Calculated properties

When YSc5Al4 [P4/mmm] is calculated with r2SCAN, the unscreened Drude ħω_p is 2.44 eV, the smallest principal Drude plasma energy ħω_p is 1.73 eV, the lowest plasmon energy is 13.89 eV, the −Re(ε)/Im(ε) at a wavelength of 633 nm is 0.06, the solar absorptivity of the opaque material is 42 % and the visible light transmission (VLT) through a 10 nm film is 21 %. When LaIrPtP2 [P4/nmm] is calculated with r2SCAN, the unscreened Drude ħω_p is 4.32 eV, the smallest principal Drude plasma energy ħω_p is 2.96 eV, the lowest plasmon energy is 17.73 eV, the solar absorptivity of the opaque material is 50 %, the visible light transmission (VLT) through a 10 nm film is 38 % and the width of the hyperbolic region is 0.00 eV. When Pd2InBi [P4/mmm] is calculated with r2SCAN, the unscreened Drude ħω_p is 6.22 eV, the smallest principal Drude plasma energy ħω_p is 5.64 eV, the lowest plasmon energy is 11.15 eV, the −Re(ε)/Im(ε) at a wavelength of 633 nm is 0.04, the solar absorptivity of the opaque material is 36 % and the visible light transmission (VLT) through a 10 nm film is 20 %. When Sc4Ir3Zn [R-3m] is calculated with r2SCAN, the unscreened Drude ħω_p is 3.90 eV, the smallest principal Drude plasma energy ħω_p is 3.77 eV, the lowest plasmon energy is 13.36 eV, the −Re(ε)/Im(ε) at a wavelength of 633 nm is 0.51, the solar absorptivity of the opaque material is 41 % and the visible light transmission (VLT) through a 10 nm film is 37 %. We ran r2SCAN on ScMgHfFe [P4mm] and found that its unscreened Drude ħω_p is 3.14 eV, its smallest principal Drude plasma energy ħω_p is 2.44 eV, its lowest plasmon energy is 13.51 eV, its solar absorptivity of the opaque material is 44 %, its visible light transmission (VLT) through a 10 nm film is 23 % and its width of the hyperbolic region is 0.00 eV. We ran r2SCAN on Y8GaAs3Se4 [R-3m] and found that its unscreened Drude ħω_p is 3.45 eV, its smallest principal Drude plasma energy ħω_p is 3.38 eV, its lowest plasmon energy is 16.38 eV, its solar absorptivity of the opaque material is 64 %, its visible light transmission (VLT) through a 10 nm film is 61 % and its width of the hyperbolic region is 0.00 eV. When ScZrPd [P4mm] is calculated with r2SCAN, the unscreened Drude ħω_p is 3.87 eV, the smallest principal Drude plasma energy ħω_p is 3.42 eV, the lowest plasmon energy is 11.89 eV, the −Re(ε)/Im(ε) at a wavelength of 633 nm is 0.45, the solar absorptivity of the opaque material is 38 % and the visible light transmission (VLT) through a 10 nm film is 31 %. We ran r2SCAN on Ni5Cu2Zn [I4/mmm] and found that its unscreened Drude ħω_p is 4.85 eV, its smallest principal Drude plasma energy ħω_p is 4.61 eV, its lowest plasmon energy is 10.96 eV, its −Re(ε)/Im(ε) at a wavelength of 633 nm is 0.61, its solar absorptivity of the opaque material is 30 % and its visible light transmission (VLT) through a 10 nm film is 25 %.